Computed values

compound & space group & theory & result \\
\hline
NaFeNbSe$_3$ & P2$_1$/m, no. 11 & r2SCAN meta-GGA & second-order elastic constant C$_{46}$ 9.9 GPa \\
Ba$_2$HfF$_8$ & Cm, no. 8 & r2SCAN meta-GGA & second-order elastic constant C$_{11}$ 94.5 GPa; second-order elastic constant C$_{12}$ 47.9 GPa; second-order elastic constant C$_{13}$ 43.0 GPa; second-order elastic constant C$_{22}$ 47.6 GPa; second-order elastic constant C$_{23}$ 43.2 GPa; second-order elastic constant C$_{33}$ 138 GPa \\
InPSe2S2 & C2 & r2SCAN+rVV10 and r2SCAN & second-order elastic constant C$_{46}$ -1.0 GPa \\
HgAsP & P1 & r2SCAN meta-GGA & second-order elastic constant C$_{24}$ -5.0 GPa; second-order elastic constant C$_{25}$ -1.4 GPa; second-order elastic constant C$_{26}$ -8.9 GPa; second-order elastic constant C$_{34}$ -7.6 GPa; second-order elastic constant C$_{35}$ -11.8 GPa; second-order elastic constant C$_{36}$ 7.2 GPa \\
Y6BiAs3P2 & C2/m & r2SCAN+rVV10 & second-order elastic constant C$_{46}$ -8.9 GPa \\
CoMnS3 & P-1 & r2SCAN meta-GGA & second-order elastic constant C$_{44}$ 28.3 GPa; second-order elastic constant C$_{55}$ 27.8 GPa; second-order elastic constant C$_{66}$ 52.3 GPa; second-order elastic constant C$_{14}$ -14.5 GPa; second-order elastic constant C$_{15}$ -20.3 GPa; second-order elastic constant C$_{16}$ -3.5 GPa \\
Rb$_3$MgH$_5$ & I4/mcm, no. 140 & r2SCAN meta-GGA & second-order elastic constant C$_{11}$ 24.5 GPa; second-order elastic constant C$_{12}$ 6.1 GPa; second-order elastic constant C$_{13}$ 9.6 GPa; second-order elastic constant C$_{33}$ 28.2 GPa; second-order elastic constant C$_{44}$ 12.3 GPa; second-order elastic constant C$_{66}$ 9.9 GPa \\
Fe$_{13}$Pt$_3$ & Amm2, no. 38 & r2SCAN meta-GGA & second-order elastic constant C$_{44}$ 28.4 GPa; second-order elastic constant C$_{55}$ 106 GPa; second-order elastic constant C$_{66}$ 105 GPa \\